Cu2ZnHfSe4 (copper zinc hafnium selenide) [I-4]
functional: HSE06 hybrid DFT
me*: 0.52 m₀

Sc2CoAlO6 (scandium cobalt aluminum oxide) [R3]
functional: AM05
me*: 4.29 m₀

TiPt2S2Se4 [Cm], cell parameters taken from ZrPt2S2Se4
functional: r2SCAN+rVV10
me*: 0.65 m₀

Ba2AlTaO6 (barium aluminum tantalum oxide) [R-3m]
functional: r2SCAN meta-GGA
me*: 1.00 m₀